Calculated properties

Compound & Symmetry & Method & Result \\
\hline
Hg2SO4 & P2/c & r2SCAN+D3(BJ) & unit cell volume (Z = 2) 232.5 Å³; volume per atom 16.61 Å³ \\
LiTlHfF6 & P312 & PET-OMat-S (machine-learned potential) & unit cell volume (Z = 1) 160.1 Å³ \\
Sr4Mg3Ir2 & C2/m & DFT (r2SCAN) & volume of the conventional unit cell (18 atoms) 542.3 Å³; volume per atom 30.13 Å³ \\
La3CuGeSe7 & P6_3 & AM05 & unit cell volume (24 atoms) 600.7 Å³ \\
MnFeSn4 & I422 & DFT (r2SCAN) & conventional cell volume 240.0 Å³; number of atoms in the cell 12 \\
Ir2Cu2Pd & C2/m & DFT (PBEsol) & unit cell volume 132.5 Å³; number of atoms in the cell 10 \\
Nb5V & Cmmm & hybrid DFT (HSE06) & volume of the conventional unit cell (Z = 2) 205.3 Å³ \\
VTiSiC3 & P3m1 & DFT (r2SCAN) & unit cell volume 69.49 Å³; number of formula units Z 1 \\
LaAg4Ga2 & Cmmm & DFT (PBEsol) & unit cell volume (14 atoms) 271.0 Å³ \\
MoNi3 & Pm-3n & HISS & unit-cell volume 91.45 Å³; number of formula units Z 2 \\
BaPbNCl & Pmm2 & BEEF-vdW & unit cell volume 115.1 Å³; number of formula units Z 1 \\
CeRh & Cmcm & DFT (PBE) & volume of the conventional unit cell 175.7 Å³; number of formula units Z 4 \\
Al4P2SbAs & Pm & PET-MAD-S 1.6 (machine-learned potential) & conventional cell volume 186.0 Å³; number of formula units Z 1 \\
NbB3C3 & Pm-3n & DFT (PBE) & unit cell volume (14 atoms) 106.0 Å³ \\
Sr2Fe4Cr2O11 & P1 & r2SCAN+U & unit-cell volume 253.3 Å³; number of atoms in the cell 19 \\
In4AsSb2P & Pm & PET-OMat-S+D3(BJ) (machine-learned potential) & unit-cell volume 247.9 Å³; number of formula units Z 1 \\
Ta3Nb3C2S4 & P-3m1 & DFT (PBEsol) & unit cell volume 167.7 Å³; number of formula units Z 1 \\
TlGaSSe & P63mc & DFT-LDA & cell volume (8 atoms) 195.7 Å³ \\
Ag2S & Cmcm & DFT (PBEsol) & volume of the conventional unit cell (Z = 4) 232.3 Å³ \\
TlSbSe2 & P2_1/c & DFT (r2SCAN) & volume of the conventional unit cell 476.8 Å³; number of formula units Z 4 \\
Y2PtSe4 & P4/mmm & r2SCAN+rVV10 & unit cell volume 169.3 Å³; number of formula units Z 1 \\
Rb3K2LiP2 & R-3m & PET-OMat-S+D3(BJ) (machine-learned potential) & unit-cell volume (hexagonal axes) 742.6 Å³; number of formula units Z 3 \\
SrIrSi3 & Fmm2 & DFT (r2SCAN) & cell volume 365.3 Å³; number of formula units Z 4 \\
SC16 GaAs & Pa-3 & r2SCANh & unit cell volume (Z = 8) 334.5 Å³ \\
SrRuO3 & P4/mmm & DFT (PBE) & cell volume V (Z = 1) 62.47 Å³ \\
Ba2GeAl & R3m & vdW-DF3-opt2 & unit cell volume (hexagonal axes, Z = 3) 447.2 Å³ \\
AuGaGeTeSe3 & P1 & DFT (PBE) & conventional cell volume 192.6 Å³; number of atoms in the cell 7 \\
K2IrBr6 & C2/m & DFT (r2SCAN) & unit cell volume (Z = 2) 548.6 Å³; volume per atom 30.48 Å³ \\
CoGa2 & Cmcm & DFT (r2SCAN) & conventional cell volume 484.0 Å³; number of atoms in the cell 36 \\
CdAl4As4S & Cm & DFT (PBEsol) & cell volume V (20 atoms) 464.1 Å³; volume per atom 23.20 Å³ \\
GeO & P2_13 & vdW-DF3-opt2 & unit-cell volume 116.3 Å³; number of formula units Z 4; volume per atom 14.54 Å³ \\
Nb2Cr2CN2 & Imm2 & hybrid DFT (HSE06) & cell volume (Z = 2) 155.6 Å³ \\